Calculated properties

The (011) facet of orthorhombic La6BO6N3 (Cmcm) (ON (out of LaO2N) termination above LaO (out of LaO2N) and La, from the bulk band edges) was studied in r2SCAN, where its surface ionization potential (IP) equals 3.6 eV.

Within r2SCAN, a (010)-oriented film of calcium zirconium oxide (CaZrO3) (≈10-Å-thick layer with the outermost Ca substituted by Mg, indices in the ordered crystal's lattice basis) is found to have an ionization potential (IP) of 5.4 eV.

The (010) facet of orthorhombic Cd4TeSe3 (Pmm2) (CdSe termination above CdSe and CdTe, from the bulk band edges) was studied in HSE06, where its surface ionization potential (IP) equals 6.0 eV.

Within HSE06@PBE, the (100) surface of GaAlN2 (Pca21) (5.4 Å film) is found to have a surface ionization potential (IP) of 6.5 eV.

Within HSE06, the (001) facet of triclinic BaCuP2O7 (P-1) (BaO termination above PO2, from the bulk band edges) is found to have a surface ionization potential (IP) of 7.0 eV.

Within r2SCAN+U+rVV10, the (010) surface of Ba2TiOF6 (Cc) is found to have a surface ionization potential (IP) of 7.5 eV.

The (110) surface of Rb2SnCl6 (Fm-3m) (ending in 2 Cl over Rb2SnCl2, from the bulk band edges) was studied in r2SCAN+rVV10, where its surface ionization potential (IP) equals 7.7 eV.

Within HSE06, the (10-2) facet of monoclinic Pb2NbO2(SeO3)2Cl (P21) (O (out of OSe) termination above Se (out of OSe) and O, from the bulk band edges) is found to have a surface ionization potential (IP) of 7.5 eV.

The (011) facet of monoclinic KC6HO4Cl2·2H2O (P21/c) (H (out of CHO) termination above O (out of CHO), H2Cl (out of C2H2OCl), H, half a layer of O, C2O (out of C2H2OCl), HO, CH (out of CHO), C, 2 O, HO, C2HCl, CO (out of CHO) and KO, from the bulk band edges) was studied in r2SCAN+rVV10, where its surface ionization potential (IP) equals 6.0 eV.

Within HSE06, the (001) surface of Cu10Hg3Zn2Sn5S20 (C2) (ending in half a plane of Hg over S, Cu, S, Sn, S, Cu, S, Hg, S, Cu, S, Sn and S, from the bulk band edges) is found to have a surface ionization potential (IP) of 5.5 eV.

The (110) facet of tetragonal HgCdSe2 (I-42d) (HgCdSe2 termination above HgCdSe2, from the bulk band edges) was studied in r2SCAN+rVV10, where its surface ionization potential (IP) equals 5.7 eV.

A (100)-oriented film of LaAgAsF (≈8-Å-thick layer with the outermost F substituted by Br, indices in the ordered crystal's lattice basis) was studied in r2SCAN, where its ionization potential (IP) equals 4.2 eV.